Simulation summary

formula	symmetry	method	result
Ca4Mg3Cu	P4/mmm, #123	DFT-r2SCAN	E_hull 66 meV per atom; atomization energy per atom 2.21 eV per atom; electronic density of states at the Fermi level N(E_F) 0.78 per eV per atom; unrenormalized Sommerfeld coefficient γ_0 14.80 mJ/(mol K²); density 2.14 g/cm^3
Y3ScRh	C2/m, #12	DFT-r2SCAN	E_hull 73 meV per atom; atomization energy per atom 4.73 eV per atom; electronic density of states at the Fermi level N(E_F) 1.01 per eV per atom; unrenormalized Sommerfeld coefficient γ_0 11.90 mJ/(mol K²); density 4.86 g/cm^3
LiScPdGe	F-43m	DFT-r2SCAN	vibrational entropy S_vib at T = 50 K 9.2 J/(mol K); vibrational entropy S_vib at T = 100 K 34.4 J/(mol K); vibrational entropy S_vib at T = 200 K 81.2 J/(mol K); vibrational entropy S_vib at T = 298 K 115.6 J/(mol K); vibrational entropy S_vib at T = 600 K 181.2 J/(mol K); vibrational entropy S_vib at T = 1000 K 231.6 J/(mol K)
LuCo4Au	F-43m, #216	PBEsol+DMFT	Sommerfeld coefficient γ 116.82 mJ/(mol K²)